DFT results

GGA-PBEsol gives Mo3CAs (Cmcm) a unit-cell volume (Z = 4) of 267.3 Å³ and a volume per atom of 13.37 Å³.

r²SCAN predicts that NbMnIn (P6_3/mmc) has a volume of the conventional unit cell (6 atoms) of 106.9 Å³.

r2SCAN+SOC gives LaAuInGa2 (C2) a unit cell volume of 220.6 Å³, a number of atoms in the cell of 10 and a volume per atom of 22.06 Å³.

r²SCAN gives Mg3(AsO4)2 (I-4) a cell volume V of 871.3 Å³ and a number of atoms in the cell of 78.

GGA-PBE gives TiMoCo2Si2 (Pmn2_1) a unit cell volume (12 atoms) of 153.0 Å³ and a volume per atom of 12.75 Å³.

PET-MAD-S 1.6 (machine-learned potential) gives ZnO a unit cell volume (4 atoms) of 47.22 Å³.

r²SCAN gives Sc3Os3Ge2B (P-6) a unit cell volume of 135.9 Å³ and a number of atoms in the cell of 9.

PET-MAD-S 1.6 (machine-learned potential) gives MgZnSi2N4 (Pc) a unit-cell volume (16 atoms) of 167.2 Å³.

GGA-PBE predicts that MgLa2CrO6 (R-3) has a volume of the unit cell (hexagonal axes) of 360.0 Å³ and a number of atoms in the cell of 30.

GGA-PBE gives Ta2ReSe6 (Cm) a volume of the conventional unit cell of 434.2 Å³, a number of atoms in the cell of 18 and a volume per atom of 24.12 Å³.

r2SCAN+D3 predicts that BaSr3SbI5 (Cm) has a cell volume V (Z = 2) of 910.2 Å³ and a volume per atom of 45.51 Å³.

mBEEF gives Bi2O2ClI (P4mm) a unit cell volume of 141.1 Å³ and a number of atoms in the cell of 6.

r²SCAN gives YSc2Ni (Immm) a cell volume V (Z = 2) of 177.1 Å³ and a volume per atom of 22.14 Å³.

optB86b-vdW+U gives Mg2V2O7 (C2/m) a unit-cell volume (22 atoms) of 269.9 Å³.

r²SCAN predicts that Ta2NbB2 (Cmmm) has a cell volume of 252.4 Å³ and a number of atoms in the cell of 20.

PET-MAD-S 1.6 (machine-learned potential) gives VN (P6_3/mmc) a volume of the conventional unit cell (Z = 2) of 34.43 Å³.

PET-OMat-S (machine-learned potential) gives ilmenite NiTiO3 (remark: not the ground state) a cell volume V (hexagonal axes, 30 atoms) of 311.2 Å³ and a volume per atom of 10.37 Å³.

GGA-PBEsol gives AgAlSeS (Cc) a volume of the conventional unit cell of 356.2 Å³ and a number of atoms in the cell of 16.

GGA-PBE predicts that L10 NiFe has a volume of the unit cell (Z = 1) of 22.78 Å³ and a volume per atom of 11.39 Å³.

rVV10 gives Y5Si3 (P63/mcm) a unit cell volume (16 atoms) of 397.6 Å³.

GGA-PBEsol predicts that Mn3Co4Ga (P4/mmm) has a volume of the conventional unit cell (8 atoms) of 88.95 Å³.

GGA-PBEsol gives RbCO (Fmmm) a unit-cell volume (24 atoms) of 432.9 Å³ and a volume per atom of 18.04 Å³.

GGA-PBEsol predicts that Zr2AlN (P6_3/mmc) has a unit cell volume of 128.6 Å³ and a number of formula units Z of 2.

GGA-PBEsol gives YRuAu (Imma) a unit cell volume of 222.5 Å³, a number of formula units Z of 4 and a volume per atom of 18.55 Å³.